Crystal	Space group	Theory	Density [g/cm^3]	Energy relative to competing phases [meV per atom]	Crystal binding energy relative to isolated atoms [eV per atom]	N(EF) [per eV per atom]
Zr5Al2C3	R-3m	r²SCAN	5.48	30	6.66	0.26